Ca2SnO4 (Pbam) | HSEsol | computed band gap 4.4 eV [measured: band gap = 5.05 eV]
Ga₃RhTi₂ (P6₃/mmc, hexagonal) | r²SCAN | computed band gap 0.0 eV
aluminum arsenate (P2₁, monoclinic) | HSE | computed band gap 3.3 eV
Mg2InBi2 (P21/m) | HSE | computed band gap 0.0 eV